orthorhombic intermetallic CuAuIn (#74) by PET-OMat-S (machine-learned potential) => cell volume V (Z = 4) 236.3 Å³, volume per atom 19.69 Å³
cubic intermetallic PaIr3 (#221) by r²SCAN+rVV10 => cell volume V (Z = 1) 66.40 Å³
monoclinic SnLi2SiS4 (#8) by PBEsol => cell volume V 316.0 Å³, number of formula units Z 2, volume per atom 19.75 Å³
Au2Te2Se (C2/m) by SCAN+rVV10 => cell volume V (10 atoms) 228.4 Å³, volume per atom 22.84 Å³
monoclinic silver phosphate (#5) by r²SCAN => cell volume V (Z = 2) 217.6 Å³
tetragonal Ni6SiAs (#123) by TM => cell volume V (8 atoms) 85.44 Å³
C22H28MnN6O10S2 (P-1) by r²SCAN+rVV10 => cell volume V (69 atoms) 663.1 Å³
trigonal Zn6SSe5 (#156) by PBEsol => cell volume V (12 atoms) 262.0 Å³
monoclinic As2AlN3 (#8) by PBEsol => cell volume V (24 atoms) 311.5 Å³, volume per atom 12.98 Å³
Ti5PdZn2 (I4/mmm) by r²SCAN => cell volume V 254.4 Å³, number of formula units Z 2
In4BiP3 (Imma) by PET-OMat-S (machine-learned potential) => cell volume V (32 atoms) 996.5 Å³, volume per atom 31.14 Å³
Cu2HgSiSeS2Te (Cm) by r²SCAN => cell volume V 354.9 Å³, number of formula units Z 2
hexagonal hafnium titanium boride HfTiB4 (#191) by r²SCAN => cell volume V 55.20 Å³, number of formula units Z 1
triclinic Rb5Mn2O12 (#2) by r²SCAN => cell volume V (19 atoms) 329.5 Å³
Cs3NiO2(CO3) (P-1) by r²SCAN+U => cell volume V 438.0 Å³, number of formula units Z 2, volume per atom 21.90 Å³
monoclinic In2Bi2Te3S3 (#6) by rVV10 => cell volume V 299.0 Å³, number of formula units Z 1
post-perovskite calcium ruthenium trioxide by PBEsol => cell volume V (Z = 4) 218.7 Å³
γ-GaSe (R3m) by PBE+D3(BJ) => cell volume V (hexagonal axes) 294.4 Å³, number of formula units Z 6
rhombohedral intermetallic Sc4RhCo2Ag (#166) by PET-OMat-S (machine-learned potential) => cell volume V (hexagonal axes) 406.9 Å³, number of formula units Z 3, volume per atom 16.95 Å³
rhombohedral GaInSSe (#160) by PBE+D3(BJ) => cell volume V (hexagonal axes, 12 atoms) 300.8 Å³
cubic Rh6Gd2BC (#225) by LDA+U => cell volume V 562.8 Å³, number of formula units Z 4
cubic Ga4SbAs3 (#215) by r²SCAN+rVV10 => cell volume V 191.6 Å³, number of formula units Z 1
monoclinic Au6P3Te2Se (#8) by PBEsol => cell volume V (24 atoms) 478.0 Å³
tetragonal europium strontium titanium oxide EuSrTi2O6 (#121) by PBEsol => cell volume V 233.5 Å³, number of atoms in the cell 20